Calculated properties

1. Fe9S8 [Fm-3m]: PBEsol+DMFT linear specific heat coefficient γ 304.0 mJ/(mol K²)
2. Ta3BC2 [I4/mmm]: r2SCAN E_hull 54 meV atom⁻¹, cohesive energy (E_coh) 8.25 eV per atom, total DOS at the Fermi energy 0.30 per eV per atom, bare Sommerfeld coefficient 4.26 mJ/(mol K²), density ρ 14.02 g/cm^3, ΔHf (incl. SOC) -0.694 eV per atom
3. Zn2FeSc3 [P4/mmm]: r2SCAN E_hull 67 meV atom⁻¹, cohesive energy (E_coh) 3.53 eV per atom, total DOS at the Fermi energy 0.89 per eV per atom, bare Sommerfeld coefficient 12.60 mJ/(mol K²), density ρ 4.97 g/cm^3
4. Sc3In2N5 [Immm]: r2SCAN lowest optical-branch frequency at the BZ center (negative for an imaginary mode) 113.6 cm-1, orientation-averaged linear thermal expansion coefficient αL(300 K) 8.571 ppm/°C, average Grüneisen parameter at 300 K 1.889, molar heat capacity at constant pressure and 300 K 200.6 J/(mol K), S at 298.15 K 190.8 J/(mol K)
5. TiSi2N4 [P-3m1]: PET-MAD, harmonic, at constant volume, on a structure that the potential relaxed and DFT didn't lattice specific heat Cv at 298 K (harmonic phonons, ML potential) 102.9 J/(mol K)
6. Mg8AuGa2 [Immm]: r2SCAN E_hull 43 meV atom⁻¹, cohesive energy (E_coh) 2.28 eV per atom, total DOS at the Fermi energy 0.29 per eV per atom, bare Sommerfeld coefficient 7.4 mJ/(mol K²), density ρ 4.05 g/cm^3, ΔHf (incl. SOC) -0.211 eV per atom
7. CuMnBr4 [P2]: r²SCAN+U+rVV10 E_hull 52 meV atom⁻¹, total DOS at the Fermi energy 0.11 per eV per atom, bare Sommerfeld coefficient 1.56 mJ/(mol K²), density ρ 4.78 g/cm^3
8. Mg15Ca2Ba2 [R-3m]: r2SCAN E_hull 35 meV atom⁻¹, cohesive energy (E_coh) 1.84 eV per atom, total DOS at the Fermi energy 0.54 per eV per atom, bare Sommerfeld coefficient 24.1 mJ/(mol K²), density ρ 2.21 g/cm^3